Calculated properties

Calculations on Na3CaB5O10 (P-1) with r2SCAN yield an energy above hull (E_hull) of 3 meV per atom, an energy of cohesion of 6.02 eV atom⁻¹ and a D_calc of 2.44 g/cm³. In the lab, it shows a density of 2.429 g/cm³ (single crystal, calculated from X-ray cell, X-ray diffraction).
Calculations on TiMnCoSi (F-43m) with r2SCAN yield an energy above hull (E_hull) of 65 meV per atom, an energy of cohesion of 4.87 eV atom⁻¹ and a D_calc of 6.89 g/cm³.
With r2SCAN, we obtain for orthorhombic Sc2Mo3O12 an energy above hull (E_hull) of 0.0 meV per atom, an energy of cohesion of 6.14 eV atom⁻¹ and a D_calc of 3.06 g/cm³.
With r2SCAN, we obtain for NaDyS2 (R-3m) (remark: 4f levels left out) an energy above hull (E_hull) of 0.0 meV per atom and a D_calc of 4.59 g/cm³.